| compound | space group | theory | result |
|---|---|---|---|
| Pd₂Sn₃ | P6₃/mmc | r2SCAN meta-GGA | bulk modulus B 100 GPa |
| Heusler Fe₂MnSi | - | DFT (PBE) | enthalpy of formation -0.34 eV atom⁻¹ |
| BaPt(AsO₄)₂ | P3̄ | r2SCAN meta-GGA | elastic stiffness constant C15 -3.1 GPa |
| Co₃Ni₂Pt₃ | Immm | r2SCAN meta-GGA | shear elastic modulus 94.7 GPa; Young's modulus E 248 GPa; Poisson's coefficient ν 0.31; crystal density 14.4 g cm⁻³; B 215 GPa; elastic anisotropy index Aᵁ 0.91 |